DFT results

Within LDA, LiHg (Pm-3m) (on the lattice of LiPb) is found to have an electronic density of states near the Fermi level (within about 0.2 eV) of 0.363 states/eV per atom and a mean Fermi velocity ⟨vF⟩ of 10.61 10⁵ m/s.
The (210) face of NaY2Ru intermetallic (Fm-3m) was studied in r²SCAN+rVV10, where its specific surface energy equals 0.70 J/m^2.
Within PBE, lanthanum zinc silicide (LaZnSi) (P63/mmc) is found to have a mass density of 5.69 g/cm³, a formation energy with respect to competing phases of -67 meV atom⁻¹, a cohesive energy (E_coh) of 3.95 eV/atom and a Fermi-level density of states of 0.78 per eV per atom.
magnesium rhodium telluride (MgRhTe) (F-43m) was studied in r²SCAN, where its electrical resistivity of a square nanowire 8 nm wide at room temperature (r2SCAN) equals 35.1 micro-ohm cm.